We ran SevenNet-0 (machine-learned potential) on Y3InN4 (space group Pm-3m) and found that its unit-cell volume is 115.2 Å³ and its number of formula units Z is 1.
When Sc2Al2BN5 (space group R3m) is calculated with PBE, the unit-cell volume (hexagonal axes) is 340.0 Å³, the number of atoms in the cell is 30 and the volume per atom is 11.33 Å³.
When Cu8Ag (space group I4/mmm) is calculated with GFN1-xTB (tight binding), the unit-cell volume is 260.8 Å³ and the number of atoms in the cell is 18.
When lutetium indium silicide (LuIn2Si) (space group P4/mmm) is calculated with PBE, the unit-cell volume (4 atoms) is 87.84 Å³.
When Ni9Ge2Si (space group P-3m1) is calculated with r2SCAN, the unit-cell volume is 130.4 Å³, the number of formula units Z is 1 and the volume per atom is 10.87 Å³.
We ran MACE-MPA-0 (machine-learned potential) on UPd2Pb2 intermetallic (space group I4/mmm) (remark: doubtful: it relaxed to a cell whose proportions differ from the given one's by over 8%) and found that its unit-cell volume is 237.7 Å³ and its number of atoms in the cell is 10.
When RaBaZnN2 (space group P4/mmm) is calculated with r²SCAN+rVV10, the unit-cell volume is 231.0 Å³ and the number of formula units Z is 2.
We ran PBEsol on lead mercury zinc telluride (PbHg2ZnTe4) (space group Pmm2) and found that its unit-cell volume is 282.3 Å³ and its number of atoms in the cell is 8.
When lanthanum chromium oxide (La2CrO6) (space group C2/c) is calculated with r2SCAN, the unit-cell volume is 512.9 Å³ and the number of formula units Z is 4.
We ran r²SCAN+U on CsV2O5 (space group P4/nmm) and found that its unit-cell volume is 316.8 Å³ and its number of atoms in the cell is 16.
When Ti2OSe2 (space group I4/mmm) is calculated with r²SCAN+rVV10, the unit-cell volume is 191.6 Å³ and the number of formula units Z is 2.
When titanium cadmium carbide (Ti3CdC2) (space group P3m1) is calculated with r2SCAN, the unit-cell volume is 241.4 Å³, the number of formula units Z is 3 and the volume per atom is 13.41 Å³.
We ran r2SCAN on In3BN2As2 (space group Cm) and found that its unit-cell volume is 285.7 Å³ and its number of atoms in the cell is 16.
We ran r²SCAN+rVV10 on Pb2BrCl3 (space group R3m) and found that its unit-cell volume (hexagonal axes, 18 atoms) is 527.9 Å³.
When SrAu2ZnAl2 intermetallic (space group C2/m) is calculated with PBEsol, the unit-cell volume (Z = 2) is 244.2 Å³ and the volume per atom is 20.35 Å³.
When Y3Hf intermetallic (space group Imm2) is calculated with PBEsol, the unit-cell volume (8 atoms) is 224.0 Å³ and the volume per atom is 28.00 Å³.